YLuMg (No. 107) | DFT (r2SCAN) | Drude plasma energy (mean over directions) 2.781 eV | Drude plasma energy (in the basal plane) 2.701 eV | Drude plasma energy (along c) 2.933 eV | resistivity times mean free path, ρλ (mean over directions) 19.45 10⁻¹⁶ Ω m² | resistivity times mean free path, ρλ (in the basal plane) 21.08 10⁻¹⁶ Ω m² | resistivity times mean free path, ρλ (along c) 16.84 10⁻¹⁶ Ω m²
Ga2BaGe2 (No. 139) | DFT (PBEsol) | Drude plasma energy (mean over directions) 5.508 eV | Drude plasma energy (in the basal plane) 5.703 eV | Drude plasma energy (along c) 5.096 eV | resistivity times mean free path, ρλ (mean over directions) 14.22 10⁻¹⁶ Ω m² | resistivity times mean free path, ρλ (in the basal plane) 13.79 10⁻¹⁶ Ω m² | resistivity times mean free path, ρλ (along c) 15.18 10⁻¹⁶ Ω m²
Al3ZnIn2 (P4/mmm) | DFT (PBEsol) | Drude plasma energy (mean over directions) 11.27 eV | Drude plasma energy (in the basal plane) 11.43 eV | Drude plasma energy (along c) 10.92 eV | resistivity times mean free path, ρλ (mean over directions) 5.906 10⁻¹⁶ Ω m² | resistivity times mean free path, ρλ (in the basal plane) 5.738 10⁻¹⁶ Ω m² | resistivity times mean free path, ρλ (along c) 6.274 10⁻¹⁶ Ω m²